DFT (r2SCAN) gives orthorhombic Cu₃Ag [Pmmm] an interband part of Im ε(ω) at a photon energy of 0.5 eV of 29, an interband part of Im ε(ω) at a photon energy of 0.75 eV of 8.3, an interband part of Im ε(ω) at a photon energy of 1 eV of 3.2, an interband part of Im ε(ω) at a photon energy of 1.25 eV of 1.6, an interband part of Im ε(ω) at a photon energy of 1.5 eV of 0.97 and an interband part of Im ε(ω) at a photon energy of 2 eV of 5.8.

r²SCAN+rVV10 gives rhombohedral TlZn₂NpBr₈ [R-3] an energy above hull (E_hull) of 73 meV atom⁻¹, a cohesive energy (E_coh) of 3.13 eV atom⁻¹, a mass density of 5.35 g cm⁻³ and a ΔEf with SOC of -1.214 eV atom⁻¹.

hybrid DFT (HSE06) predicts that Cd vacancy in KCdSb [P4/nmm] has a charge-state transition level (0/-1) referenced to the VBM of 0.03 eV, a charge-state transition level (0/-1) under the CBM of 0.34 eV, a charge-state transition level (-1/-2) referenced to the VBM of 0.12 eV and a charge-state transition level (-1/-2) under the CBM of 0.25 eV.

DFT (r2SCAN) predicts that tetragonal Ti₃NbRh₂ [P4/mmm] has a K0 of 179 GPa.

r²SCAN with HSE06 band edges predicts that interstitial Si in monoclinic Cu₂SiSe₃ [Cc] (remark: further charges may be stable) has an emission bandwidth at 300 K for electron capture by a center of charge +2 of 0.29 eV.

PET-OMat-S (machine-learned potential) gives triclinic InGa₃S₄Te₂ [P1] a K0 of 23 GPa.

r²SCAN+U predicts that Y2Ni2O7 [Fd-3m] has a maximum polar-mode LO frequency ωLO of 637 cm-1.

r²SCAN+rVV10 gives tetragonal MgZnTe₂ [I-42d] an average phonon frequency of the Mg atoms of 232 cm-1, an average phonon frequency of the Zn atoms of 135 cm-1 and an average phonon frequency of the Te atoms of 105 cm-1.

DFT (r2SCAN) gives orthorhombic Ag₂O₃ [Fdd2] a Bader volume averaged over Ag sites of 13.9 Å³ and a Bader volume averaged over O sites of 11.6 Å³.

DFT (r2SCAN) predicts that tetragonal ZrPd₅Si [P4/mmm] has an electric field gradient (EFG) Vzz at zirconium nuclei of 0.38 ×10²¹ V/m², an EFG asymmetry (Zr) of 0.00, an unsigned quadrupole coupling constant (QCC) of Zr of 1.61 MHz, a highest Zr NQR frequency of 0.483 MHz, an electric field gradient (EFG) Vzz at silicon nuclei of 0.74 ×10²¹ V/m² and an EFG asymmetry (Si) of 0.00.

BEEF-vdW predicts that monoclinic Zr₂TaNbSe₄Te₄ [C2/m] has a density of states within about 0.4 eV of the Fermi energy of 0.426 states/eV per atom.

r²SCAN shifted to the HSE06 gap gives Cu2MnSiSe4 [I-42m] a calculated offset of the absorption onset above the band gap of 0.04 eV, a direct absorption onset at α = 10 μm⁻¹ of 2.86 eV, an α at 589 nm (direct transitions only) of 2.5 per μm and a limiting efficiency of a 0.5-micrometre-thick solar cell based on the direct absorption spectrum of 21.5 %.

DFT (r2SCAN) predicts that CaBiCuS3 [P21/m] has a second-order elastic constant C46 of 0.7 GPa.

DFT (r2SCAN) predicts that orthorhombic Pt₃Cd [Cmmm] has an average Bader charge of Pt of -0.23 e and an average Bader charge of Cd of 0.70 e.

PBEsol+DMFT gives orthorhombic Co₅Ag₃ [Pmm2] a max. long-lived d moment (PM state) of 1.706 μB and a maximum short-time (τ = 0) d-shell moment of 1.886 μB.

r²SCAN+rVV10 gives monoclinic KSb₂ [C2/m] a root-mean-square displacement of K along one axis at 298 K of 0.170 Å and a root-mean-square displacement of Sb along one axis at 298 K of 0.135 Å.